First-principles data

r²SCAN predicts that Rh4Zn2AlSn (P4/mmm) has a single-crystal elastic constant C11 of 332 GPa, a single-crystal elastic constant C12 of 118 GPa, a single-crystal elastic constant C13 of 147 GPa, a single-crystal elastic constant C33 of 311 GPa, a single-crystal elastic constant C44 of 107 GPa and a single-crystal elastic constant C66 of 81.4 GPa.
r²SCAN predicts that Ca4In3Si (Pmm2) has a single-crystal elastic constant C44 of 15.4 GPa, a single-crystal elastic constant C55 of 33.9 GPa and a single-crystal elastic constant C66 of 38.0 GPa.